- Fe2Y2B2C (C2/m): r²SCAN total magnetic moment 0.00 μB/formula unit
- Hf3YKCN4 (R-3m): r²SCAN magnetic moment per formula unit 0.00 μB
- NpNaCO5 (Pmn21): r²SCAN total magnetic moment 2.0 μB/formula unit
- TmNi2B2C (I4/mmm): AM05 (remark: 4f moments left out) total spin moment 0.00 μB/formula unit
- W3In2O12 (Pm): r²SCAN net magnetic moment 0.00 μB/formula unit
- Ba2CuTeO6 (I4/mmm): GGA-PBE (remark: other calculations of this phase find no net moment) net magnetic moment 1.00 μB/formula unit
- CoAg3Cu4 (Pmm2): GGA-PBEsol (remark: another spin order may be lower) net moment per formula unit 1.11 μB
- Bi2ZrO5 (Pnma): HSE total magnetic moment 0.00 μB/formula unit
- Rh3Co2Ni (R32): GGA-PBEsol (remark: another spin order may be lower) total magnetic moment 6.12 μB per formula unit
- SrNF (C2/m): r²SCAN total magnetic moment per formula unit 0.00 μB
- ZnCdI4 (P-43n): r²SCAN total spin moment 0.00 μB/formula unit
- Mg2PbCuO4 (Pmm2): DFT-LDA total magnetic moment per formula unit 0.00 μB
- LiCoMnF6 (P42nm): r2SCAN+U net moment 0.00 μB per formula unit
- AlOsVTi (F-43m): r²SCAN net moment per formula unit 2.39 μB
- PdTiSb (F-43m): r²SCAN (remark: the magnetic order is undecided) net magnetic moment per formula unit 0.00 μB
- Ta2VO10As (P21/c): r2SCAN+rVV10 magnetic moment 0.00 μB/formula unit
- Sn2InBr4Cl (I4/mcm): r²SCAN total magnetic moment 0.00 μB per formula unit
- NH4VCl4 (I41/a): r2SCAN+U+rVV10 (remark: the magnetic order is undecided) total spin moment per formula unit 2.0 μB
- InCr2C (P63/mmc): r²SCAN magnetic moment 0.00 μB per formula unit
- Ru2SrBaO6 (Fm-3m): BLYP (remark: another spin order may be lower) magnetic moment 3.32 μB/formula unit
- TiNbMn4 (F-43m): TASK (remark: doubtful; another spin order may be lower) total spin moment per formula unit 8.91 μB
- InCu3O6 (C2/m): r²SCAN (remark: the magnetic order is undecided) magnetic moment per formula unit 1.28 μB
- Al2LuLaO6 (Imm2): r²SCAN magnetic moment per formula unit 0.00 μB
- InNi2Gd2 (Cmmm): r²SCAN net magnetic moment 0.00 μB per formula unit
- Mn4Ni3Pd (Im-3m): DFT-LDA total spin moment 0.00 μB per formula unit
- CuNi2Ca2 (Immm): r²SCAN total magnetic moment per formula unit 0.00 μB
- Ni3Sc3Y2 (Cmcm): r²SCAN (remark: the magnetic order is undecided) magnetic moment 0.18 μB per formula unit
- Al5Fe (I4/mcm): r²SCAN total spin moment 0.00 μB/formula unit
- Sr4GeAs4 (P-43n): r2SCAN+rVV10 magnetic moment per formula unit 0.00 μB
- Ir2NbTi3 (Pmmm): r²SCAN net moment 0.00 μB per formula unit
- Mo18Ti2HfFeNiS41 (P1): r²SCAN (remark: the magnetic order is undecided) magnetic moment 0.00 μB/formula unit
- Sn2Hf3S8 (R-3m): GGA-PBE net magnetic moment 0.00 μB per formula unit